First-principles data

[r2SCAN with HSE06 band edges] half-Heusler PdSbSc, vacancy on the antimony sublattice (remark: further charges may be stable): number of unpaired spins in charge state +1 = 0.00, number of unpaired spins in charge state 0 = 1
[r2SCAN with HSE06 band edges] AlGa₃N₄ (Cm, monoclinic), gallium-site nickel, 2a site at (0, 0, 0) (remark: further charges may be stable): number of unpaired spins in charge state +2 = 1, number of unpaired spins in charge state +1 = 2, number of unpaired spins in charge state 0 = 3, number of unpaired spins in charge state -1 = 2
[r2SCAN with HSE06 band edges] BCl₂O₃RbZn₂ (R32, rhombohedral), vacancy on the chlorine sublattice: number of unpaired spins in charge state +1 = 0.00, number of unpaired spins in charge state 0 = 1, number of unpaired spins in charge state -1 = 0.00
[r2SCAN with HSE06 band edges] TlHgGaF6 (P312), Ga on Hg's site (remark: further charges may be stable): number of unpaired spins in charge state +1 = 0.00, number of unpaired spins in charge state 0 = 1
[r2SCAN with HSE06 band edges] Ruddlesden-Popper Ba2SnO4 (I4/mmm), interstitial O (remark: further charges may be stable): number of unpaired spins in charge state +1 = 1, number of unpaired spins in charge state 0 = 0.00, number of unpaired spins in charge state -2 = 0.00
[r2SCAN with HSE06 band edges] Cu2CdSiSeS3 (Cm), N on Se's site (remark: further charges may be stable): number of unpaired spins in charge state 0 = 1, number of unpaired spins in charge state -1 = 0.00
[r2SCAN with HSE06 band edges] AuFO (R3̄, rhombohedral), oxygen-site nitrogen: number of unpaired spins in charge state 0 = 1, number of unpaired spins in charge state -1 = 0.00
[r2SCAN with HSE06 band edges] marcasite-type osmium ditelluride, tellurium-site bromine: number of unpaired spins in charge state +1 = 0.00, number of unpaired spins in charge state 0 = 1, number of unpaired spins in charge state -1 = 0.00
[r2SCAN with HSE06 band edges] FMoO₄Tm (C2/m, monoclinic), hydrogen interstitial: number of unpaired spins in charge state +1 = 0.00, number of unpaired spins in charge state 0 = 1, number of unpaired spins in charge state -1 = 0.00
[r2SCAN with HSE06 band edges] magnesium selenite (Pnma, orthorhombic), magnesium-site iron: number of unpaired spins in charge state +1 = 5, number of unpaired spins in charge state 0 = 4, number of unpaired spins in charge state -4 = 4
[r2SCAN with HSE06 band edges] NASICON-type As₃Hf₂NaO₁₂, arsenic-site molybdenum: number of unpaired spins in charge state +1 = 0.00, number of unpaired spins in charge state 0 = 1, number of unpaired spins in charge state -1 = 2
[r2SCAN+rVV10 with HSE06 band edges] Mo₂SSe₃ (P3m1, trigonal), vacancy on the molybdenum sublattice, Wyckoff position 1b at (1/3, 2/3, 0.49): number of unpaired spins in charge state +1 = 1, number of unpaired spins in charge state 0 = 2, number of unpaired spins in charge state -1 = 3, number of unpaired spins in charge state -2 = 4